First-principles data

When Zr3BN in R-3 is calculated with SevenNet-l3i5 (machine-learned potential), the unit cell volume (hexagonal axes) is 482.5 Å³, the number of formula units Z is 6 and the volume per atom is 16.08 Å³.